α-NiS in P63/mmc by PBEsol => unit cell volume 50.98 Å³, number of atoms in the cell 4, volume per atom 12.75 Å³
MgCd2HgTe4 in Pm by PET-OMat-S (machine-learned potential) => cell volume (8 atoms) 288.0 Å³
ZnCdO2 in P4/mmm by r2SCAN => volume of the conventional unit cell 46.28 Å³, number of formula units Z 1
η-Cu2In in P63/mmc by SevenNet-l3i5 (machine-learned potential) => volume of the conventional unit cell 92.59 Å³, number of atoms in the cell 6